DFT results

Formula  Space group  Functional  Result
MoW₃S₄Se₄  #8  PBE+D3(BJ)  volume of the unit cell 446.6 Å³; number of formula units Z 2
Sn₂CaSrTe₂S₂  #10  r²SCAN  conventional cell volume 241.9 Å³; number of formula units Z 1
Mo3VSe4Te4  Pm  rev-vdW-DF2  volume of the unit cell 274.8 Å³; number of atoms in the cell 12
AcLiOBr₂  #129  r²SCAN  volume of the unit cell 235.5 Å³; number of atoms in the cell 10
Cs4I3Cl  P4/mmm  r²SCAN+rVV10  unit-cell volume 347.5 Å³; number of atoms in the cell 8; volume per atom 43.44 Å³
AlZr₂Mg₂  #139  PBEsol  volume of the conventional unit cell (10 atoms) 206.4 Å³
GaAl₅Sb₅As  #1  r²SCAN  conventional cell volume 338.0 Å³; number of atoms in the cell 12
zinc metastannate  #12  PET-OMat-S (machine-learned potential)  cell volume 255.8 Å³; number of atoms in the cell 20; volume per atom 12.79 Å³
AlIn₄PSb₄  #160  PET-MAD-S 1.6 (machine-learned potential)  conventional cell volume (hexagonal axes) 956.0 Å³; number of formula units Z 3
Cd₃HgS₃Te  #156  PET-MAD-S 1.6+D3(BJ) (machine-learned potential)  cell volume 218.4 Å³; number of formula units Z 1; volume per atom 27.30 Å³
Ca₂HFBrCl  #24  r²SCAN+D3(BJ)  unit cell volume (Z = 4) 437.3 Å³
NiCoSiO4  Imma  r²SCAN+U  volume of the unit cell (Z = 4) 266.3 Å³
InMg5  P4/mmm  PET-OMAD-S (machine-learned potential)  volume of the unit cell (6 atoms) 135.3 Å³
AuPt₂ZnO₆  #65  r²SCAN  unit cell volume (20 atoms) 232.6 Å³
CdPd₃  #166  PBEsol  volume of the conventional unit cell (hexagonal axes) 185.4 Å³; number of formula units Z 3
Li₃Te₂  #164  r²SCAN  cell volume V (Z = 2) 259.6 Å³